Calculated properties

Pm-3m Ti3AlN(100) on I41/amd YSi2(001)
functional: r2SCAN+rVV10
ideal work of separation: 3.87 J/m^2
shortest film–substrate distance: 2.56 Å
contact potential: -0.765 eV

Br1 Fe1 O5 Te2 (P21/c, monoclinic)
functional: HSEsol
Debye temperature θ_D: 251 K

Be1 Te2 Zn1 (Pmn21, orthorhombic), point defect H_{i}, Δμ at the growth limit of lowest defect ΔH_f
functional: r2SCAN+rVV10 with HSE06 band edges
defect formation energy of the +1 charge state for E_F at the valence band edge: 1.57 eV
defect formation energy of the -1 charge state for E_F at the valence band edge: 2.44 eV

alpha-ZnC2O4·2H2O
functional: r2SCAN+rVV10
energy above the hull (EAH): 36 meV/atom
cohesive energy per atom: 4.59 eV/atom
density: 2.72 g/cm³

θ-Al2O3 (C2/m, monoclinic)
functional: HSE
computed E_gap: 6.6 eV
measured: band gap = 7.4 eV (θ)

CoPtPd2 (Pmm2)
functional: EAM (force field)
bulk modulus B: 243 GPa

BaAu2SiSe4 (I222), (001) surface, ending in Au over 2 Se, from the bulk band edges
functional: HSE
surface electron affinity: 3.7 eV

Bi2 Li3 Rh2 (R3m, rhombohedral)
functional: r²SCAN
formation energy per atom: -0.4 eV/atom

ScTi5 (C2/c)
functional: r²SCAN
zz component of the Sc electric-field-gradient tensor in its principal axis system: -1.89 ×10²¹ V/m²
quadrupole asymmetry parameter for scandium: 0.12
size of the Sc NMR quadrupolar coupling C_Q: 10.1 MHz
highest zero-field quadrupole resonance frequency of the Sc nuclei: 2.15 MHz

rutile TiO2 (P42/mnm, tetragonal), point defect Pt_{Ti}
functional: DD-RSH-CAM
ZPL position for electron capture by a center of charge +1: 3.10 eV
Franck–Condon shift for electron capture at charge +1: 1.13 eV
mean energy of the phonons coupled to electron capture by a center of charge +1: 63 meV
lower limit on the Huang–Rhys factor for electron capture by a center of charge +1: 17.9
classical ΔE_b for nonradiative electron capture at charge +1: 0.86 eV
E_em (radiative e⁻ capture, initial charge +1): 1.97 eV

NdPt2Si2 (P4/nmm)
functional: r²SCAN
shear modulus of elasticity: 55.6 GPa
elastic modulus (E): 150 GPa
Poisson's ratio (μ): 0.35
density: 11 g/cm³
inverse volume compressibility: 160 GPa
universal elastic anisotropy index: 1.3

Cr4 Se8 Zr1 (P-3m1, trigonal), +0.75% (0001) biaxial strain
functional: r²SCAN
net spin moment: 0.9 Bohr magnetons per atom

Mo1 O33 Ta12 (C2, monoclinic)
functional: HSE
computed E_gap: 3.8 eV

Al2 La1 Mg1 Pt2 (P-3m1, trigonal)
functional: r²SCAN
shear modulus of elasticity: 31.5 GPa
elastic modulus (E): 85.7 GPa
Poisson's ratio (μ): 0.36
density: 8.49 g/cm³
inverse volume compressibility: 100 GPa
universal elastic anisotropy index: 1.1

As3 Bi1 Tl4 (Amm2, orthorhombic)
functional: r²SCAN
remark: without LO-TO splitting
top zone-centre optical mode: 174 1/cm

Zr2Ti3Nb2 (C2/m)
functional: r²SCAN
zirconium 4d occupation number per atom: 3.2
DOS-weighted average of E − E_F over occupied Zr 4d states: -1.53 eV
titanium 3d occupation number per atom: 2.8
DOS-weighted average of E − E_F over occupied Ti 3d states: -1.17 eV
niobium 4d occupation number per atom: 4.5
DOS-weighted average of E − E_F over occupied Nb 4d states: -1.41 eV

Gd1 O1 (P3m1, trigonal)
functional: r2SCAN+rVV10
remark: the magnetic order is undecided
net spin moment: 1.7 Bohr magnetons per atom

Nb4VCrC2N4 (Cm), +1.5% biaxial strain in the (100) plane
functional: r²SCAN
lowest optical phonon frequency at Γ (imaginary shown as negative): 168.2 1/cm

CrTa2O5N (Cm)
functional: r2SCAN+U shifted to the HSE06 gap
refractive index along the b axis at 589 nm: 2.26
refractive index at 589 nm in a direction 30° from the a axis: 2.55
refractive index at 30° from [001] at a wavelength of 589 nm: 2.61

Hf1 O3 Sr1 (R-3c, rhombohedral)
functional: MS-B86bl
V/N: 14 Å^3/atom

Al3 Co4 Ga1 Ge4 (I4mm, tetragonal)
functional: GGA-PBEsol
stiffness matrix element C13: 87.10 GPa
stiffness matrix element C33: 315.6 GPa
stiffness matrix element C44: 63.63 GPa
maximum atom-resolved spin moment: 0.448 μB
ν_H: 0.275
polycrystalline longitudinal sound velocity: 5.854 km/s

Pr2O2S (P-3m1), electrons
functional: r2SCAN + spin-orbit coupling
Seebeck coefficient S at T = 900 K and doping concentration 1e+18 cm⁻³: -648 μV K⁻¹
Seebeck coefficient S at T = 900 K and doping concentration 1e+19 cm⁻³: -450 μV K⁻¹
Seebeck coefficient S at T = 900 K and doping concentration 1e+20 cm⁻³: -257 μV K⁻¹
Seebeck coefficient S at T = 900 K and doping concentration 1e+21 cm⁻³: -101 μV K⁻¹

Ce1 Ru1 Sn1 (C2/m, monoclinic)
functional: r²SCAN
single-crystal elastic constant C44: 47.0 GPa
single-crystal elastic constant C55: 38.6 GPa
single-crystal elastic constant C66: 41.1 GPa
single-crystal elastic constant C15: 5.9 GPa
single-crystal elastic constant C25: 4.1 GPa
single-crystal elastic constant C35: -15.0 GPa

CrSnSbO6 (P-31c)
functional: r2SCAN+U
bulk modulus B: 210 GPa